Computed values

Q: What does HSE06 give for Al<sub>2</sub>CuAgS<sub>4</sub> (space group No. 121)?
A: The conventional cell volume is 317.9 Å³, the number of formula units Z is 2 and the volume per atom is 19.87 Å³.

Task: estimate the r²SCAN result for Al<sub>4</sub>ScTb (space group No. 166).
Answer: unit cell volume (hexagonal axes, Z = 6) 686.9 Å³

Task: estimate the Stillinger-Weber (force field) result for Zn<sub>2</sub>Cd<sub>2</sub>TeSe<sub>3</sub> (space group No. 160).
Answer: cell volume V (hexagonal axes) 636.2 Å³ and number of formula units Z 3

Task: estimate the WC result for PdIrGe (space group No. 129).
Answer: volume of the unit cell (6 atoms) 92.54 Å³